We ran r²SCAN+rVV10 with HSE06 band edges on tin monosulfide (100) covered by rhodium monotelluride (10-11) (remark: this method failed a lab check: a barrier's change between two metals on one substrate) and found that its p-type Schottky barrier is 0.71 eV. We ran r²SCAN with HSE06 band edges on a largely disordered lanthanum electrode on amorphous zirconia, with 4.5 O/nm² at the interface (remark: a learned potential made the glass; doubtful) and found that its p-type Schottky barrier is 4.391 eV. When gallium nitride covered by amorphous Dy0.8Zr0.2O1.6 is calculated with r²SCAN with hybrid band edges (remark: a learned potential made the glass; 4f levels left out), the valence-band offset (semiconductor minus the insulator) is 1.181 eV. We ran r²SCAN with hybrid band edges on amorphous Sc2Si2O7 on 4H-SiC (remark: a learned potential made the glass) and found that its valence-band offset (semiconductor minus the insulator) is 2.849 eV. When monolayer BiOI on MoSi2(110) is calculated with r²SCAN+rVV10 with HSE06 band edges (remark: this method failed a lab check: a barrier's change between two contacts, against spectra), the p-type Schottky barrier is 2.646 eV. We ran r²SCAN with hybrid band edges on gallium nitride covered by amorphous Y0.7Si0.3O1.65 (remark: a learned potential made the glass) and found that its valence-band offset (semiconductor minus the insulator) is 1.127 eV. When gallium nitride covered by amorphous SixHf1−xO2 (x = 0.9) is calculated with r²SCAN with hybrid band edges (remark: a learned potential made the glass), the valence-band offset (semiconductor minus the insulator) is 2.23 eV. When gallium nitride covered by amorphous B0.7Hf0.3ON0.43 is calculated with r²SCAN with hybrid band edges (remark: a learned potential made the glass), the valence-band offset (semiconductor minus the insulator) is 0.53 eV.